Formula; Space group; Theory; Remark; Result
Sc2VC2; C2/c; MACE-MPA-0 (machine-learned potential); -; "G_Hill 82.85 GPa; modulus of elasticity (Hill average) 206.5 GPa; isotropic Poisson ratio (VRH) 0.246; speed of sound (longitudinal, polycrystalline) 7.800 km s⁻¹; isotropic aggregate V_S 4.527 km s⁻¹; elastic-constant Debye temperature T_D 627.4 K"
Ba2CaIn2Sb4; C2/m; MACE-MPA-0 (machine-learned potential); -; "G_Hill 12.00 GPa; modulus of elasticity (Hill average) 31.57 GPa; isotropic Poisson ratio (VRH) 0.315; speed of sound (longitudinal, polycrystalline) 2.845 km s⁻¹; isotropic aggregate V_S 1.478 km s⁻¹; elastic-constant Debye temperature T_D 151.1 K"
HfPtAg; I4mm; MACE-MPA-0 (machine-learned potential); -; "G_Hill 54.56 GPa; modulus of elasticity (Hill average) 146.7 GPa; elastic constant C11 192.3 GPa; elastic constant C12 154.6 GPa; elastic constant C13 113.5 GPa; elastic constant C33 272.1 GPa"
InAl5As4P2; P3m1; PET-OMAD-S (machine-learned potential); -; "G_Hill 34.92 GPa; modulus of elasticity (Hill average) 89.91 GPa; elastic constant C11 121.1 GPa; elastic constant C12 52.94 GPa; elastic constant C13 36.09 GPa; elastic constant C33 141.7 GPa"
Sc4Se4TeS; C2/m; SevenNet-0 (machine-learned potential); -; "G_Hill 22.90 GPa; modulus of elasticity (Hill average) 57.61 GPa; highest Gamma-point phonon wavenumber of the calculated cell 243.9 cm^-1; ΔH_mix relative to Sc2Se2Te (Immm) and Sc2Se2S (Immm) 20.52 meV/atom; isotropic Poisson ratio (VRH) 0.258; speed of sound (longitudinal, polycrystalline) 4.044 km s⁻¹"
MgSc2TiO; P4/mmm; MACE-MPA-0 (machine-learned potential); -; "G_Hill 46.93 GPa; modulus of elasticity (Hill average) 121.5 GPa; elastic constant C11 143.2 GPa; elastic constant C12 67.87 GPa; elastic constant C13 83.15 GPa; elastic constant C33 130.7 GPa"
Li3Cl2At; Imm2; PET-MAD-S 1.6 (machine-learned potential); -; "G_Hill 7.88 GPa; modulus of elasticity (Hill average) 20.95 GPa; isotropic Poisson ratio (VRH) 0.329; speed of sound (longitudinal, polycrystalline) 3.031 km s⁻¹; isotropic aggregate V_S 1.531 km s⁻¹; elastic-constant Debye temperature T_D 175.2 K"
Ir4Co5Ni; P-6m2; MACE-MPA-0 (machine-learned potential); -; "G_Hill 124.0 GPa; modulus of elasticity (Hill average) 321.8 GPa; elastic constant C11 504.5 GPa; elastic constant C12 208.3 GPa; elastic constant C13 147.6 GPa; elastic constant C33 394.5 GPa"
MgCd2Zn2O5; R3m; PET-MAD-S 1.6 (machine-learned potential); -; "G_Hill 29.07 GPa; modulus of elasticity (Hill average) 80.72 GPa; elastic constant C11 156.4 GPa; elastic constant C12 100.0 GPa; elastic constant C13 90.40 GPa; elastic constant C33 219.2 GPa"
Ti4IrCu3; P4mm; MACE-MPA-0 (machine-learned potential); -; "G_Hill 52.39 GPa; modulus of elasticity (Hill average) 140.6 GPa; elastic constant C11 267.1 GPa; elastic constant C12 61.95 GPa; elastic constant C13 122.3 GPa; elastic constant C33 190.9 GPa"
FrCsTeCl6; F-43m; PET-MAD-S 1.6 (machine-learned potential); -; "G_Hill 7.47 GPa; modulus of elasticity (Hill average) 19.28 GPa; highest Gamma-point phonon wavenumber of the calculated cell 280.0 cm^-1; ΔH_mix relative to Fr2TeCl6 (Fm-3m) and Cs2TeCl6 (Fm-3m) -5.650 meV/atom; isotropic Poisson ratio (VRH) 0.290; speed of sound (longitudinal, polycrystalline) 2.500 km s⁻¹"
Cs2Cu2ZrTe4; C222; PET-OMat-S (machine-learned potential); -; "G_Hill 13.33 GPa; modulus of elasticity (Hill average) 32.89 GPa; isotropic Poisson ratio (VRH) 0.233; speed of sound (longitudinal, polycrystalline) 2.693 km s⁻¹; isotropic aggregate V_S 1.588 km s⁻¹; elastic-constant Debye temperature T_D 160.6 K"
Bi2S2Se; Immm; GGA-PBEsol; -; "G_Hill 12.59 GPa; modulus of elasticity (Hill average) 34.17 GPa; isotropic Poisson ratio (VRH) 0.356; speed of sound (longitudinal, polycrystalline) 2.988 km s⁻¹; isotropic aggregate V_S 1.411 km s⁻¹"
Ta3WN4; P-6m2; PET-OMat-S (machine-learned potential); -; "G_Hill 203.4 GPa; modulus of elasticity (Hill average) 509.4 GPa; elastic constant C11 629.3 GPa; elastic constant C12 192.4 GPa; elastic constant C13 185.3 GPa; elastic constant C33 704.9 GPa"
FeIrO4; I4_1md; MACE-MPA-0 (machine-learned potential); -; "G_Hill 73.15 GPa; modulus of elasticity (Hill average) 195.3 GPa; isotropic Poisson ratio (VRH) 0.335; speed of sound (longitudinal, polycrystalline) 6.115 km s⁻¹; isotropic aggregate V_S 3.048 km s⁻¹; elastic-constant Debye temperature T_D 458.2 K"
Au6Zn2Cu; P-1; PET-MAD-S 1.6 (machine-learned potential); doubtful; "G_Hill 20.04 GPa; modulus of elasticity (Hill average) 56.83 GPa; highest Gamma-point phonon wavenumber of the calculated cell 171.2 cm^-1; isotropic Poisson ratio (VRH) 0.418; speed of sound (longitudinal, polycrystalline) 3.009 km s⁻¹; isotropic aggregate V_S 1.131 km s⁻¹"